DFT results

| crystal | symmetry | system | functional | result |
|---|---|---|---|---|
| CaLa2SbN | P4/mmm | - | r2SCAN+rVV10 | EFG tensor eigenvalue Vzz for Ca -7.80 ×10²¹ V/m²; Ca quadrupolar asymmetry parameter ηQ 0.00; size of the Ca NMR quadrupolar coupling CQ 7.69 MHz; Ca NQR frequency ν_NQR (highest line) 1.65 MHz; EFG tensor eigenvalue Vzz for La -31.2 ×10²¹ V/m²; La quadrupolar asymmetry parameter ηQ 0.08 |
| Ba2Nb2O5 | P4/mmm | - | r2SCAN | formation energy from the elements -2.8 eV per atom |
| Tl3ScPu2Te6 | C2/m | - | r2SCAN+rVV10 | magnetic moment 0.0 μB/atom |
| GaAl5 | P-3m1 | neutral Ga-on-Al antisite (site 1 of 3), 24-atom cell | r2SCAN | average DOS within approximately ±0.4 eV of the Fermi level 0.379 states/eV per atom |
| TlBiFe4O9 | Pmc21 | - | r2SCAN | maximum magnetic moment on an individual atom 3.79 μB; magnetization 0.00 T; energy change from FM to the most stable non-FM ordering -312 meV per magnetic atom |
| Sr2Cu3O5 | Cmmm | - | r2SCAN | mean linear expansion coefficient α at 100 K 5.6 ppm/K; mean linear expansion coefficient α at 200 K 9.9 ppm/K; mean linear expansion coefficient α at 300 K 11.6 ppm/K; mean linear expansion coefficient α at 400 K 12.4 ppm/K; mean linear expansion coefficient α at 500 K 12.8 ppm/K; mean linear expansion coefficient α at 700 K 13.2 ppm/K |
| MgC12 | - | two-dimensional (2D) nanosheet | PET-OMat-S (machine-learned potential) | formation energy from the elements 0.0 eV per atom |
| Sc2Ni3Zn | P63/mmc | - | r2SCAN | minimum Ni–Ni interatomic distance 2.44 Å; Ni–Zn nearest-neighbor distance 2.44 Å; Sc–Ni nearest-neighbor distance 2.80 Å |